r2SCAN gives Sr4Mg3Al (P4/mmm) a lightness (L*) of 82, a CIELAB red-green coordinate a* of -5, a CIELAB yellow-blue coordinate b* of 2 and a chroma (C*_ab) of 5. r2SCAN gives a substitutionally disordered alloy of ScInGe2O7 (C2/m) a mixing enthalpy of 0.3 meV/atom, an interaction parameter of mixing Ω_mix of 0.007 eV per shared site, a ρ of 4.96 g/cm^3 and an excess volume over the linear Vegard interpolation between end members of -0.2 %. a dielectric-dependent hybrid + spin-orbit coupling gives the interface of β-Ga2O3 with β-AlGaO3, (010) orientation, at the in-plane lattice constant of β-Al0.25Ga1.75O3 a conduction band offset (β-AlGaO3 relative to β-Ga2O3) of 1.08 eV, a calculated energy gap of β-Ga2O3 of 5.11 eV and a calculated energy gap of β-AlGaO3 of 6.19 eV. optB88-vdW predicts that a (11-20)-oriented surface of ordered W0.5Mo0.5Ge (P-6m2) (7.9 Å thick) has a mean density of states in a window of roughly ±0.2 eV centred on E_F of 0.334 states/eV per atom. HSE06 gives AlGaS5 (I-4) a formation energy per atom of -0.52 eV/atom. r²SCAN+rVV10 predicts that Cs2HfI2Br4 (I4/mmm) has a distance to the convex hull of 7 meV/atom, a cohesion energy of 3.66 eV/atom, a ρ of 4.97 g/cm^3 and a formation energy E_f calculated with spin–orbit coupling (SOC) of -1.756 eV/atom. r²SCAN+rVV10 gives monolayer MgI2 stacked on monolayer MoSeTe an E_bind of 12.1 meV Å⁻², a d_interlayer of 3.90 Å and an interface dipole (ID) of -0.0853 eV. r²SCAN with HSE06 band edges predicts that Be replacing Al (Be_Al) in aluminum nitride (P4_2/mnm) (remark: further charges may be stable) has an emission linewidth at 300 K for electron capture by the 0 charge state of 0.67 eV. MACE-MPA-0 (machine-learned potential) predicts that Ti2SnO6 (Ima2) has a formation energy per atom of -2.61 eV/atom. r2SCAN gives Rb2Sr2(CO3)3 (I2_13) an average Rb Bader charge of 0.89 e, an average Sr Bader charge of 1.69 e, an average C Bader charge of 2.32 e and an average O Bader charge of -1.34 e. r2SCAN gives YZnSbO (P4/nmm) a nearest-neighbour Y–O distance of 2.28 Å and a nearest-neighbour Zn–Sb distance of 2.70 Å. r2SCAN gives Sc11Cu4In9 (Cmmm) a Sc 3d partial density of states at the Fermi level per eV per Sc atom of 0.84, a Cu 3d partial density of states at the Fermi level per eV per Cu atom of 0.097, an In 5s partial density of states at the Fermi level per eV per In atom of 0.026 and an In 5p partial density of states at the Fermi level per eV per In atom of 0.23. r2SCAN predicts that the 99Ru Mössbauer spectrum of RuPtAg (P4/nmm) has a δ(Ru) relative to metallic Ru of -0.09 mm/s, a Ru quadrupole interaction eQV_zz of -0.04 mm/s, a zz component of the Ru electric-field-gradient tensor in its principal axis system of -0.58 ×10²¹ V/m² and a η_Q(Ru) of 0.00. r²SCAN+rVV10 predicts that NaPrTe2 (Fd-3m) has a bulk modulus of 33 GPa. r²SCAN+rVV10 with HSE06 band edges gives TiSi(001) (Pnma) on a MoO3(100) (Pnma) substrate (remark: this method failed a lab check: a barrier's change between two metals on one substrate) an n-SBH of 0.27 eV and a p-SBH of 2.93 eV. r²SCAN+rVV10 predicts that a Ni3Sn4(100) (C2/m)/GaN(10-10) (P6_3mc) stack has a minimum atom–atom distance between film and substrate of 1.90 Å. r2SCAN predicts that CsTl2LaF6 (R3) has a calculated band gap of 4.79 eV. MACE-MPA-0 (machine-learned potential) predicts that Nb6InBi (Pm-3) has a lowest q = 0 optical phonon frequency ν_opt (minus sign if imaginary) of 78.55 cm^-1. r2SCAN predicts that CaMg4Sn2 (P4_2/mnm) has an elastic stiffness C11 of 74.6 GPa, an elastic stiffness C12 of 23.9 GPa, an elastic stiffness C13 of 25.5 GPa, an elastic stiffness C33 of 95.9 GPa, an elastic stiffness C44 of 24.7 GPa and an elastic stiffness C66 of 14.5 GPa. r²SCAN+U predicts that BaLa2NiO5 (Immm) has an electron effective mass m* of 0.94 m_0. r²SCANh gives stannite Cu2ZnSiS4 (I-42m) a net magnetic moment μ of 0.00 μ_B/atom. r2SCAN predicts that PaNi2H6 (P6/mmm) has a formation energy per atom of -0.30 eV/atom. HSE06 + spin-orbit coupling predicts that beta-magnesium silver antimonide has a thermopower S (undoped, T = 300 K) of 7 μV K⁻¹, a thermopower S (undoped, T = 600 K) of 12 μV K⁻¹ and a thermopower S (undoped, T = 900 K) of 15 μV K⁻¹. r²SCAN+rVV10 gives Y5Te4Se (I4/mmm) a 4d-projected electron count per Y site in the occupied bands of 2.2, a centroid of the occupied Y 4d PDOS (E_F = 0) of -3.23 eV, a 5s-projected electron count per Te site in the occupied bands of 1.6, a centroid of the occupied Te 5s PDOS (E_F = 0) of -12.70 eV, a 5p-projected electron count per Te site in the occupied bands of 4.5 and a centroid of the occupied Te 5p PDOS (E_F = 0) of -4.37 eV.